Simulation summary

At the r2SCAN+rVV10 level, BiP (bismuth monophosphide) (space group #12) (remark: metallic, and in good metals electrons carry most of the heat) shows a ratio of bulk to shear moduli (K/G) of 2.21, a P-wave velocity VP of 2.84 km s⁻¹, a sound velocity vT (shear mode) of 1.51 km s⁻¹, a Debye sound velocity vD of 1.69 km s⁻¹, a characteristic Debye temperature Θ of 165 K and a glass limit of κ_lat of 0.35 W/(m·K).
At the HSE06 hybrid DFT level, Be on Ga's site next to Sn on In's site in CuAu-I ordered InGaAs2 (space group P-4m2) (an ordered alloy) (remark: Be_Ga–Sn_In(0) can rearrange into a lower defect; shallow levels aren't counted) shows a sole stable charge state q of 0 e.
According to r2SCAN meta-GGA, CaZrPd6 (space group P4/mmm) has an average interband ε₂ between 800 and 2500 nm of 11.
At the r2SCAN+U level, Mn4CaO8 (space group #12) shows a paramagnetic Curie–Weiss temperature of 84 K.